DFT results

compound; symmetry; method; result
KCrF6; R-3; r2SCAN; "conventional cell volume (hexagonal axes) 329.8 Å³; number of formula units Z 3"
Cu; -; SCAN; conventional cell volume (4 atoms) 45.48 Å³
S6 Sc1 Ti3; P1; r2SCAN; "conventional cell volume 373.8 Å³; number of formula units Z 2"
F6 K2 Mn1 Pd1; P4/m; r2SCAN+U; conventional cell volume (10 atoms) 149.0 Å³
Cr1 Pt2 Si3; Pmc2_1; r2SCAN; "conventional cell volume 166.8 Å³; number of atoms in the cell 12; volume per atom 13.90 Å³"
Br5 Cs2 Na1 Nb1 O1; I4mm; SevenNet-0 (machine-learned potential); "conventional cell volume 667.6 Å³; number of atoms in the cell 20; volume per atom 33.38 Å³"
O8 Pt3 V1; C2/m; r2SCAN; conventional cell volume (Z = 2) 253.2 Å³
As1 Ni2 Pd2 Sb1; P4mm; HSE06; "conventional cell volume 90.19 Å³; number of formula units Z 1; volume per atom 15.03 Å³"